Simulation summary

compound  symmetry  case  theory  remark  result
Au2Ga2Al  P6_3/mmc, no. 194  -  r2SCAN meta-GGA  -  V/N 19 Å3/atom
K2O  P4_2/mnm, no. 136  -  WC  doubtful  harmonic average of the effective mass of holes over crystal directions 3.808 m₀
TiWNi14  P4/mmm, no. 123  -  r2SCAN + SOC  -  m_orb(W) for M ∥ c 0.004 μB; μ_orb of W (spins ∥ a) -0.002 μB
CsSr2Nb3O10  P4/mmm, no. 123  hole carriers  HSE06 + SOC  -  S at carrier concentration 1e+18 cm⁻³ and T = 900 K 829 μV/K; S at carrier concentration 1e+19 cm⁻³ and T = 900 K 631 μV/K; S at carrier concentration 1e+20 cm⁻³ and T = 900 K 432 μV/K; S at carrier concentration 1e+21 cm⁻³ and T = 900 K 231 μV/K